Q: What does DFT (PBEsol) give for wurtzite beryllium oxide (P63mc)?
A: The conventional cell volume (4 atoms) is 27.48 Å³.

Q: What does PET-MAD-S 1.6+D3(BJ) (machine-learned potential) give for Ca2Al2Te5 (P-3m1)?
A: The conventional cell volume is 292.1 Å³, the number of formula units Z is 1 and the volume per atom is 32.46 Å³.